Calculations on trigonal Te (P3121) with DFT (PBEsol) yield a cell volume V (3 atoms) of 96.01 Å³.
With MACE-MPA-0+D3(BJ) (machine-learned potential), we obtain for In5GaN6 (#156) a cell volume V (12 atoms) of 181.2 Å³.
Calculations on InGaNAs (#31) with DFT (r2SCAN) yield a cell volume V of 149.8 Å³, a number of atoms in the cell of 8 and a volume per atom of 18.72 Å³.
With HISS, we obtain for Ti2Fe2Ir2SnAl (P-4m2) (remark: doubtful: the cells may be in different spin or electronic states, so their differences needn't come from the stated change) a cell volume V of 111.6 Å³ and a number of formula units Z of 1.
Calculations on SrAg2Au3 (#65) with DFT (PBE) yield a cell volume V (12 atoms) of 264.0 Å³.
With rev-vdW-DF2, we obtain for hexagonal rhenium diboride a cell volume V of 54.72 Å³ and a number of atoms in the cell of 6.
Calculations on HfZrMo2S4Se4 (#12) with rev-vdW-DF2 yield a cell volume V of 498.3 Å³, a number of atoms in the cell of 24 and a volume per atom of 20.76 Å³.
With hybrid DFT (HSE06), we obtain for Cd3ZnSe3Te (#8) a cell volume V of 463.5 Å³ and a number of atoms in the cell of 16.
Calculations on AlSnTaO6 (#3) with r²SCAN+rVV10 yield a cell volume V of 191.0 Å³ and a number of formula units Z of 2.
With DFT (PBEsol), we obtain for cubic cadmium selenide (#216) a cell volume V of 225.8 Å³, a number of formula units Z of 4 and a volume per atom of 28.23 Å³.
Calculations on Cs3NaS2 (#72) with r²SCAN+rVV10 yield a cell volume V (24 atoms) of 865.9 Å³.
Calculations on CdI2-type ferrous bromide with rev-vdW-DF2 yield a cell volume V of 72.64 Å³ and a number of atoms in the cell of 3.